According to DFT-r2SCAN, Sc6CuTeSe (space group P-6) has a conventional cell volume of 188.0 Å³ and a number of formula units Z of 1.

According to DFT-PBEsol, RuVNbC (space group P6̄m2) has a conventional cell volume (8 atoms) of 98.61 Å³ and a volume per atom of 12.33 Å³.

At the DFT-HSE06 level, Bi₆La₃Sb₂As (space group C2/m) shows a conventional cell volume (24 atoms) of 708.2 Å³.

At the MEAM (force field) level, CoFe₅Mn₂ (space group Imm2) shows a conventional cell volume of 189.4 Å³ and a number of formula units Z of 2.

At the r2SCAN+rVV10 level, AuInO2 (space group R-3m) shows a conventional cell volume (hexagonal axes) of 174.7 Å³ and a number of formula units Z of 3.

According to OFR2, Rh₂TaMg (space group I4/mmm) has a conventional cell volume of 120.2 Å³ and a number of atoms in the cell of 8.

According to DFT-r2SCAN, MoNbZr₂N₄ (space group Pmn2₁) has a conventional cell volume (16 atoms) of 179.8 Å³.

At the SevenNet-0 (machine-learned potential) level, MnPtCu2 (space group P4/mmm) shows a conventional cell volume of 53.65 Å³ and a number of atoms in the cell of 4.

According to DFT-r2SCAN, Ba2HfMnO6 (space group Fm-3m) (remark: not the ground state) has a conventional cell volume (Z = 4) of 521.8 Å³ and a volume per atom of 13.05 Å³.

At the DFT-r2SCAN level, Al₃InO₆ (space group R32) shows a conventional cell volume (hexagonal axes) of 569.4 Å³ and a number of formula units Z of 6.

According to r2SCAN+D3(BJ)-ATM, PdK₂F₃Cl (space group Amm2) has a conventional cell volume (14 atoms) of 270.1 Å³.

At the PET-OMat-S (machine-learned potential) level, zinc-blende SnC (space group F-43m) shows a conventional cell volume of 131.2 Å³ and a number of formula units Z of 4.

According to r2SCAN+rVV10, CuSeS₃ (space group C2) has a conventional cell volume of 464.0 Å³ and a number of formula units Z of 4.

At the r2SCAN+D4 level, CeMo₂O₈ (cerium(IV) molybdate) (space group P3̄m1) shows a conventional cell volume of 170.5 Å³, a number of formula units Z of 1 and a volume per atom of 15.50 Å³.

According to DFT-r2SCAN, Gd2NH2F (space group P-3m1) has a conventional cell volume (Z = 1) of 68.46 Å³.

At the DFT-PBEsol level, rock-salt HgTe (space group Fm-3m) shows a conventional cell volume of 216.5 Å³, a number of formula units Z of 4 and a volume per atom of 27.07 Å³.

According to DFT-HSE06, Ti₂Mg₂BaO₇ (space group Cmm2) has a conventional cell volume of 556.0 Å³ and a number of formula units Z of 4.

According to DFT-r2SCAN, CrB-type VB (space group Cmcm) has a conventional cell volume of 71.91 Å³ and a number of formula units Z of 4.

At the PET-OMat-S (machine-learned potential) level, CoLi₃O (space group R3̄m) (remark: doubtful) shows a conventional cell volume (hexagonal axes, 15 atoms) of 183.5 Å³.

According to AM05, La₂Ti₂O₇ (lanthanum dititanate) (space group C2/m) has a conventional cell volume (Z = 2) of 361.4 Å³ and a volume per atom of 16.43 Å³.

According to GFN1-xTB (tight binding), BC8 silicon has a conventional cell volume (16 atoms) of 322.5 Å³.

At the HISS+SOC level, SnGe₃Si₈ (space group P3m1) shows a conventional cell volume of 258.4 Å³ and a number of atoms in the cell of 12.

At the AM05 level, wurtzite AlAs (space group P63mc) shows a conventional cell volume (Z = 2) of 92.04 Å³.

According to DFT-r2SCAN, TlNO₃ (thallium(I) nitrate) (space group R3m) has a conventional cell volume (hexagonal axes) of 249.4 Å³ and a number of atoms in the cell of 15.